Computed values

crystal; symmetry; system; functional; remark; result
Bi2TiO5; Pnma; -; r2SCAN meta-GGA; -; "Ti-site V_zz -3.55 ×10²¹ V/m²; (V_xx − V_yy)/V_zz at the Ti site 0.55; Ti quadrupolar coupling constant C_Q (absolute value) 21.2 MHz; highest zero-field quadrupole resonance frequency of the Ti nuclei 4.41 MHz"
tetragonal HfMnAu4; P4/mmm, no. 123; -; r2SCAN meta-GGA; without LO-TO splitting; maximum zone-center phonon frequency (no LO-TO splitting) 174 1/cm
(010) triclinic C5H10N7NaO2 surface; P-1, no. 2; top layer H (out of CH), then CN, H, half a plane of N, C, CH, H, N, H, C, C (out of CH) and H, from the bulk band edges; r2SCAN+rVV10; -; surface EA 1.34 eV
triclinic Ba4Fe3V(SO4)8; P-1, no. 2; -; r2SCAN+U; the magnetic order is undecided; net spin moment 0.19 μB per atom
1T-HfS2; P-3m1; -; r2SCAN+rVV10; -; mean atomic volume 22.2 Å3/atom
Y4CuO7; C2/m; -; r2SCAN meta-GGA; -; effective electron mass in the b direction 0.89 m0
HfTe2; R-3m; sheet, 1 layer; MS2; -; DOS near E_F (about ±0.2 eV) 0.266 states/eV per atom
orthorhombic Mg2InSbN4; Pmn21, no. 31; lithium on the magnesium site; r2SCAN with HSE06 band edges; further charges may be stable; full width at half maximum of the emission band at 300 K for electron capture at charge 0 0.44 eV
trigonal Y2CN2O2; P-3m1, no. 164; [11-20]–[1-100] shear strain: +2.25%; r2SCAN0; -; calculated band-gap energy 6.08 eV
orthorhombic BaMo2O5(SeO3)2; Cmc21, no. 36; -; r2SCAN meta-GGA; -; static dielectric constant 14.1
monoclinic Ba2Au6GaBi; C2/m, no. 12; -; r2SCAN meta-GGA; -; mean atomic volume 26.5 Å3/atom
trigonal InCrVCl6; P312, no. 149; -; r2SCAN+U+rVV10; -; mean atomic volume 26.1 Å3/atom